Simulation summary

Compound & Space group & System & Functional & Remark & Result \\
\hline
GaN & - & As_N–Va_N complex & DFT (r2SCAN) & - & binding energy (positive if they attract) (As_N(0) + v_N(+3) → As_N–v_N(+3)) 0.48 eV; binding energy (positive if they attract) (As_N(0) + v_N(+1) → As_N–v_N(+1)) 0.39 eV; binding energy (positive if they attract) (As_N(0) + v_N(0) → As_N–v_N(0)) 0.80 eV; binding energy (positive if they attract) (As_N(0) + v_N(-1) → As_N–v_N(-1)) 1.18 eV \\
monoclinic ZrO2 & P21/c & Al on Zr's site next to Sr on Zr's site & DFT (r2SCAN) & the host may rearrange around Al_Zr–Sr_Zr(0); the host may rearrange around Sr_Zr(0) & binding energy (positive if they attract) (Al_Zr(0) + Sr_Zr(0) → Al_Zr–Sr_Zr(0)) 1.44 eV \\
quartz (SiO2) & P3_221, No. 154 & P_Si–Va_O complex & DFT (r2SCAN) & P_Si–v_O(+3) may not be converged & binding energy (positive if they attract) (P_Si(+1) + v_O(+2) → P_Si–v_O(+3)) -2.17 eV \\
α-Al2O3 & R-3c, No. 167 & Ca_Al–Cu_i complex & PBE0 & - & binding energy (positive if they attract) (Ca_Al(0) + Cu_i(+2) → Ca_Al–Cu_i(+2)) 1.20 eV; binding energy (positive if they attract) (Ca_Al(-1) + Cu_i(+2) → Ca_Al–Cu_i(+1)) 1.01 eV; binding energy (positive if they attract) (Ca_Al(-1) + Cu_i(+1) → Ca_Al–Cu_i(0)) 0.68 eV \\
monoclinic Ga2O3 & - & Va_Ga–Va_O complex & PBE0 & v_Ga–v_O can rearrange into a lower defect; v_Ga can rearrange into a lower defect & binding energy (positive if they attract) (v_Ga(-3) + v_O(+2) → v_Ga–v_O(-1)) 3.54 eV \\
monoclinic InGaZnO4 & P2/m, No. 10 & N_O–N_O complex, long-range-ordered alloy & DFT (r2SCAN) & - & binding energy (positive if they attract) (N_O(-1) + N_O(0) → N_O–N_O(-1)) 0.01 eV; binding energy (positive if they attract) (N_O(-1) + N_O(-1) → N_O–N_O(-2)) -0.20 eV \\
4H-SiC & - & P_Si–H_i complex & DFT (r2SCAN) & - & binding energy (positive if they attract) (P_Si(+1) + H_i(+1) → P_Si–H_i(+2)) -0.38 eV; binding energy (positive if they attract) (P_Si(+1) + H_i(-1) → P_Si–H_i(0)) 0.44 eV \\